| Formula | Space group | Theory | Remark | Result |
|---|---|---|---|---|
| γ-Ni | - | AM05 | - | volume of the conventional unit cell (4 atoms) 41.22 Å³ |
| Zn3MgS2Se2 | R3m | HSEsol | - | volume of the conventional unit cell (hexagonal axes) 418.6 Å³; number of formula units Z 3; volume per atom 17.44 Å³ |
| TlNa2PTe4 | I-42m | PBEsol | doubtful: it relaxed to a cell whose proportions differ from the given one's by over 8% | volume of the conventional unit cell 524.2 Å³; number of formula units Z 2; volume per atom 32.76 Å³ |
| ordered Hf0.5Zr0.5Sb0.5As0.5 | P-6m2 | PET-OMat-S (machine-learned potential) | - | volume of the conventional unit cell 178.2 Å³; number of atoms in the cell 8; volume per atom 22.28 Å³ |
| CuAu | I4_1/amd | HSE06 | - | volume of the conventional unit cell 119.5 Å³; number of atoms in the cell 8 |
| Mn2Mg2SSeTe2 | P4mm | rev-vdW-DF2 | not the ground state | volume of the conventional unit cell 175.7 Å³; number of formula units Z 1 |
| calcite-type TiBO3 | - | r2SCAN | - | volume of the conventional unit cell (hexagonal axes) 282.0 Å³; number of formula units Z 6 |
| rock-salt PbTe | Fm-3m | CHGNet 0.3.0 (machine-learned potential) | - | volume of the conventional unit cell (Z = 4) 284.2 Å³ |